First-principles data

Calculations on p-type carriers in MgBeSe2 [Cm, monoclinic] with r2SCAN + SOC yield a highest power factor over relaxation time (300 K) of 7.8 ×10¹⁰ W/(m K² s), a highest power factor over relaxation time (600 K) of 22 ×10¹⁰ W/(m K² s) and a highest power factor over relaxation time (900 K) of 39 ×10¹⁰ W/(m K² s). Calculations on conduction-band electrons in lithium yttrium tungstate [P2/c, monoclinic] with r2SCAN + SOC (remark: The electrons are so heavy that they may hop rather than move in bands, which the calculation assumes) yield a highest power factor over relaxation time (300 K) of 9.1 ×10¹⁰ W/(m K² s), a highest power factor over relaxation time (600 K) of 14 ×10¹⁰ W/(m K² s) and a highest power factor over relaxation time (900 K) of 14 ×10¹⁰ W/(m K² s). With r2SCAN + SOC, we obtain for holes in ZnTiTeO6 [P-31c] (remark: The holes are so heavy that they may hop rather than move in bands, which the calculation assumes) a highest power factor over relaxation time (300 K) of 25 ×10¹⁰ W/(m K² s), a highest power factor over relaxation time (600 K) of 30 ×10¹⁰ W/(m K² s) and a highest power factor over relaxation time (900 K) of 32 ×10¹⁰ W/(m K² s). With r2SCAN + SOC, we obtain for p-type carriers in Ba2Ca2Sb2O [I4/mmm, tetragonal] (remark: The undoped crystal's own electrons and holes change the coefficient by 10 μV/K or more up to 10¹⁸ per cm³ at 600 K and up to 10¹⁹ at 900 K, and the second set's often at heavier doping and lower temperature too. Those values hang on the gap, and on giving electrons and holes the same relaxation time. r2SCAN usually makes a gap too narrow. HSE06 gives these bands a gap of 0.72 eV) a highest power factor over relaxation time (300 K) of 3.8 ×10¹⁰ W/(m K² s), a highest power factor over relaxation time (600 K) of 8.9 ×10¹⁰ W/(m K² s) and a highest power factor over relaxation time (900 K) of 14 ×10¹⁰ W/(m K² s). With r2SCAN + SOC, we obtain for p-type carriers in SrCaZr2O6 [Cmmm, orthorhombic] a highest power factor over relaxation time (300 K) of 24 ×10¹⁰ W/(m K² s), a highest power factor over relaxation time (600 K) of 57 ×10¹⁰ W/(m K² s) and a highest power factor over relaxation time (900 K) of 74 ×10¹⁰ W/(m K² s). Calculations on p-type carriers in zinc nitride fluoride [Pna21, orthorhombic] with HSE06 + SOC yield a highest power factor over relaxation time (300 K) of 14 ×10¹⁰ W/(m K² s), a highest power factor over relaxation time (600 K) of 29 ×10¹⁰ W/(m K² s) and a highest power factor over relaxation time (900 K) of 36 ×10¹⁰ W/(m K² s). With HSE06 + SOC, we obtain for holes in rutile ZnF2 [P42/mnm] a highest power factor over relaxation time (300 K) of 72 ×10¹⁰ W/(m K² s), a highest power factor over relaxation time (600 K) of 100 ×10¹⁰ W/(m K² s) and a highest power factor over relaxation time (900 K) of 120 ×10¹⁰ W/(m K² s). Calculations on conduction-band electrons in MgBeSi2As4 [I-4, tetragonal] with r2SCAN + SOC yield a highest power factor over relaxation time (300 K) of 11 ×10¹⁰ W/(m K² s), a highest power factor over relaxation time (600 K) of 40 ×10¹⁰ W/(m K² s) and a highest power factor over relaxation time (900 K) of 78 ×10¹⁰ W/(m K² s). With r2SCAN + SOC, we obtain for holes in Ag2PdP2O7 [C2/c] (remark: The undoped crystal's own electrons and holes change the coefficient by 10 μV/K or more up to 10¹⁸ per cm³ at 900 K, and the second set's often at heavier doping and lower temperature too. Those values hang on the gap, and on giving electrons and holes the same relaxation time. r2SCAN usually makes a gap too narrow. HSE06 gives these bands a gap of 3.13 eV) a highest power factor over relaxation time (300 K) of 8.1 ×10¹⁰ W/(m K² s), a highest power factor over relaxation time (600 K) of 11 ×10¹⁰ W/(m K² s) and a highest power factor over relaxation time (900 K) of 11 ×10¹⁰ W/(m K² s). Calculations on conduction-band electrons in SmCuSn [P63mc, hexagonal] with HSE06 yield a highest power factor over relaxation time (300 K) of 2.2 ×10¹⁰ W/(m K² s), a highest power factor over relaxation time (600 K) of 8.3 ×10¹⁰ W/(m K² s) and a highest power factor over relaxation time (900 K) of 15 ×10¹⁰ W/(m K² s). With r2SCAN + SOC, we obtain for conduction-band electrons in AgGaGeSe4 [I-4, tetragonal] a highest power factor over relaxation time (300 K) of 6.8 ×10¹⁰ W/(m K² s), a highest power factor over relaxation time (600 K) of 21 ×10¹⁰ W/(m K² s) and a highest power factor over relaxation time (900 K) of 32 ×10¹⁰ W/(m K² s). Calculations on conduction-band electrons in monoclinic Rb2KYF6 with r2SCAN + SOC yield a highest power factor over relaxation time (300 K) of 3.1 ×10¹⁰ W/(m K² s), a highest power factor over relaxation time (600 K) of 8.6 ×10¹⁰ W/(m K² s) and a highest power factor over relaxation time (900 K) of 16 ×10¹⁰ W/(m K² s). With r2SCAN + SOC, we obtain for conduction-band electrons in TeS [P1, triclinic] (remark: The undoped crystal's own electrons and holes change the coefficient by 10 μV/K or more up to 10¹⁸ per cm³ at 900 K, and the second set's often at heavier doping and lower temperature too. Those values hang on the gap, and on giving electrons and holes the same relaxation time. r2SCAN usually makes a gap too narrow. HSE06 gives these bands a gap of 1.33 eV) a highest power factor over relaxation time (with a coefficient of at least 100 microvolt per K, 300 K) of 3.2 ×10¹⁰ W/(m K² s) and a highest power factor over relaxation time (with a coefficient of at least 100 microvolt per K, 600 K) of 18 ×10¹⁰ W/(m K² s). Calculations on electrons in In2AlAsSe3 [Cm] with HSE06 + SOC yield a highest power factor over relaxation time (300 K) of 1.6 ×10¹⁰ W/(m K² s), a highest power factor over relaxation time (600 K) of 5.3 ×10¹⁰ W/(m K² s) and a highest power factor over relaxation time (900 K) of 13 ×10¹⁰ W/(m K² s). Calculations on conduction-band electrons in BiMgTeO6 [P-31c, trigonal] with r2SCAN + SOC (remark: The undoped crystal's own electrons and holes change the coefficient by 10 μV/K or more up to 10²¹ per cm³ at 300 K, up to 10²¹ at 600 K and up to 10²¹ at 900 K, and the second set's often at heavier doping and lower temperature too. Those values, of which some even have their sign reversed, hang on the overlap, and on giving electrons and holes the same relaxation time. r2SCAN can close a real gap. HSE06 gives these bands no gap) yield a highest power factor over relaxation time (300 K) of 5.6 ×10¹⁰ W/(m K² s) and a highest power factor over relaxation time (600 K) of 0.13 ×10¹⁰ W/(m K² s). Calculations on p-type carriers in CaLaNS [R3m, rhombohedral] with HSE06 + SOC yield a highest power factor over relaxation time (300 K) of 31 ×10¹⁰ W/(m K² s), a highest power factor over relaxation time (600 K) of 51 ×10¹⁰ W/(m K² s) and a highest power factor over relaxation time (900 K) of 56 ×10¹⁰ W/(m K² s).